Calculated properties

| formula | space group | case | method | remark | result | experimental value |
|---|---|---|---|---|---|---|
| V4CNS2 | P-3m1 | - | r²SCAN | - | highest NQR line (S) 2.41 MHz | - |
| BaCaV2O7 | Pnma | - | r²SCAN+U | - | lattice thermal conductivity along a at 300 K by the Boltzmann equation in r2SCAN+U 0.71 W/(m K); lattice thermal conductivity along b at 300 K by the Boltzmann equation in r2SCAN+U 1.04 W/(m K); lattice thermal conductivity along c at 300 K by the Boltzmann equation in r2SCAN+U 0.83 W/(m K); lattice thermal conductivity in its best direction at 300 K by the Boltzmann equation in r2SCAN+U 1.04 W/(m K); free path beyond which half of the heat is carried at 300 K by the Boltzmann equation in r2SCAN+U 1.4 nm; mean lattice thermal conductivity with one isotope of each element at 300 K by the Boltzmann equation in r2SCAN+U 0.87 W/(m K) | - |
| niobium(IV) fluoride (NbF4) | I4/mmm | - | r²SCAN+D3(BJ) | - | lattice constant a 4.074 Å; lattice constant c 7.916 Å; density 4.268 g/cm³; mean distance to the nearest neighbour 1.939 Å; shortest distance from Nb to its first shell of neighbours 1.874 Å; longest distance from Nb to its first shell of neighbours 2.037 Å | a = 4.082, c = 8.161 Å (tetragonal), density 4.01 g/cm³ (tetragonal, 298 K) |
| MgTi4Mn2 | I4/mmm | j: 0.57, double counting: fixed, bands: r2scan, kelvin: 600 | r²SCAN+DMFT at 600 K with J = 0.57 eV and a fixed double counting | - | magnetic ions' share of the states at the poorer edge of the gap by DMFT, taken as 0 if there is no gap or a wide band sets it 0.00 % | - |
| HgCd3Te4 | P-43m | (100) surface | r²SCAN+rVV10 | - | surface energy 0.34 J/m2 | - |
| K3Ag3Ta2Se8 | C2/c | - | r²SCAN+rVV10 | - | bulk modulus 20 GPa | - |
| Ca2ZnAsP | Cmc21 | - | r²SCAN | signs depend on the cell's orientation | Pockels coefficient (r23) 1.26 pm/V; Pockels coefficient (r33) 1.10 pm/V; Pockels coefficient (r13) 0.47 pm/V; Pockels coefficient (r51) -0.22 pm/V; Pockels coefficient (r42) 0.12 pm/V | - |
| Mg3Y2CuAu | P1 | - | PBEsol | - | density 5.360 g/cm³; mean distance to the nearest neighbour 2.832 Å; lattice constant a 5.647 Å; lattice constant b 8.269 Å; lattice constant c 10.98 Å | - |
| Mg2NiCu | Fm-3m | (110) surface, 4.3-Å-thick slab | HSE06 | doubtful: it includes the strain energy of another functional's geometry | surface energy 0.98 J/m2 | - |
| La4O4Se2S | Amm2 | - | r²SCAN + SOC | - | undoped Seebeck coefficient (a, 900 K) -803 μV/K; undoped Seebeck coefficient (b, 900 K) 692 μV/K | - |
| Y5Mo2O12 | Pmn21 | - | r²SCAN+U | - | shear modulus 71.3 GPa; Young's modulus 186 GPa; Poisson ratio 0.31; density 5.47 g/cm³; hydrostatic bulk modulus 160 GPa; universal anisotropy index 0.15 | - |
| Ge2SeTe | R3m | - | r²SCAN | - | volume 25.7 Å³/atom | - |